DFT-r2SCAN run on Hf2ZrCoCu2Al3 in Amm2 finished: energy above hull = 2 meV/atom, cohesive energy = 5.12 eV/atom, states at Fermi level = 0.63 per eV per atom, unenhanced Sommerfeld coefficient = 13.32 mJ/(mol K²), density = 8.28 g/cm³, formation energy with spin-orbit coupling = -0.491 eV/atom
DFT-r2SCAN run on La₂NiRh₄P₃ in P4̄m2 finished: energy above hull = 66 meV/atom, cohesive energy = 5.51 eV/atom, states at Fermi level = 0.64 per eV per atom, unenhanced Sommerfeld coefficient = 15.1 mJ/(mol K²), density = 8.30 g/cm³